Calculated properties

CoNi$_2$Pd (R$\bar{3}$m) by r²SCAN => electronic DOS in a window of about ±0.2 eV centered on the Fermi energy 1.032 states/eV per atom, average band velocity magnitude at E$_F$ 3.552 10⁵ m/s, degree of spin polarisation around E$_F$ -69.77 %, largest local spin magnetic moment μ$_{spin}$ 2.037 μB
RuNiAl2 (P4/mmm), +3% biaxial strain in the (100) plane, other dimensions held by LAK => electronic DOS in a window of about ±0.2 eV centered on the Fermi energy 0.207 states/eV per atom, average band velocity magnitude at E$_F$ 6.693 10⁵ m/s
Zr$_2$Ir$_3$Cd$_2$ (R$\bar{3}$m), ε_[1$\bar{1}$00] = +1.2%, uniaxial by HSEsol => electronic DOS in a window of about ±0.2 eV centered on the Fermi energy 0.391 states/eV per atom, strain energy 1.526 meV per atom, stress along the uniaxial loading direction (positive for tension) 2.111 GPa
YGaGe (P6$_3$/mmc), constrained to the YSiGe lattice by LDA (remark: doubtful) => electronic DOS in a window of about ±0.2 eV centered on the Fermi energy 0.309 states/eV per atom
VSnS$_2$Se$_2$ (P$\bar{3}$m1), (0001)-plane biaxial strain: -2% by optB86b-vdW+SOC => electronic DOS in a window of about ±0.2 eV centered on the Fermi energy 0.296 states/eV per atom, largest local spin magnetic moment μ$_{spin}$ 1.150 μB, largest magnitude of the atomic orbital moment μ$_L$ 0.011 μB
AgPbSeBr (P4/nmm) by r²SCAN => electronic DOS in a window of about ±0.2 eV centered on the Fermi energy 0.162 states/eV per atom
PdPtGe (P6$_3$mc), (0001)-plane biaxial strain: -2.4% by GGA-PBEsol => electronic DOS in a window of about ±0.2 eV centered on the Fermi energy 0.312 states/eV per atom, strain energy 11.52 meV per atom, average in-plane stress (tensile positive) -4.808 GPa
Ir$_4$Co$_5$ (I4/mmm), (100) surface plane, d$_{slab}$ = 7.7 Å by r²SCAN => electronic DOS in a window of about ±0.2 eV centered on the Fermi energy 1.130 states/eV per atom, degree of spin polarisation around E$_F$ -28.66 %, largest local spin magnetic moment μ$_{spin}$ 2.157 μB
hcp Pb (P63/mmc), started as C2/m by HSE => electronic DOS in a window of about ±0.2 eV centered on the Fermi energy 0.463 states/eV per atom, average band velocity magnitude at E$_F$ 13.56 10⁵ m/s
Ag8Si (I4/mmm) by WC (remark: doubtful: the k-mesh, or the interpolation on it, may be too coarse) => electronic DOS in a window of about ±0.2 eV centered on the Fermi energy 0.257 states/eV per atom
NbGeO$_4$ (Cmmm), (001)-plane biaxial strain: +2%, cell clamped out of plane by SCAN => electronic DOS in a window of about ±0.2 eV centered on the Fermi energy 0.243 states/eV per atom
SnSiC (Imm2) by HSE => electronic DOS in a window of about ±0.2 eV centered on the Fermi energy 0.166 states/eV per atom